amorphous Sc2Si2O7 on 4H-SiC / DFT (r2SCAN) (remark: a learned potential made the glass) / ρ (insulator): 2.70 g/cm³ / insulator ε∞: 2.81